DFT results

formula  space group  case  functional  remark  result
w-indium mononitride  -  hole self-trapping  r2SCAN  no self-trapped carrier was found  self-trapping energy E_ST 0.00 eV
SrLaO2I  Cmcm  -  r²SCAN+rVV10  -  bulk modulus divided by modulus of rigidity 1.91; speed of longitudinal sound waves 3.57 km/s; speed of sound (transverse waves) 1.98 km/s; mean sound speed 2.21 km/s; Debye characteristic temperature 228 K; minimum lattice thermal conductivity 0.50 W/(m K)
Cd5HgSe3Te3  P3m1  -  PET-MAD-S 1.6+D3(BJ) (machine-learned potential)  -  elastic tensor component C44 7.01 GPa; Poisson's ratio (Hill) 0.391; longitudinal wave speed c_L in a polycrystal 3.067 km/s; aggregate shear-wave velocity V_S 1.298 km/s; Debye temperature Θ_D from the average sound velocity 138.3 K
In4SnSe8  R3m  -  r²SCAN+rVV10  -  m_e* 0.09 m_0